First-principles data

C(100) [Fd3̄m]/Lu₂Ti₂O₇(100) [Fd3̄m] interface
functional: r2SCAN+rVV10
work of separation (WoS): 1.34 J m⁻²
shortest interfacial contact distance: 1.38 Å
interfacial dipole: 0.275 eV

CaCrO₄(101) [I4₁/amd]/InP(100) [F4̄3m] interface
functional: r2SCAN+rVV10
work of separation (WoS): 0.73 J m⁻²
shortest interfacial contact distance: 2.23 Å
interfacial dipole: -1.24 eV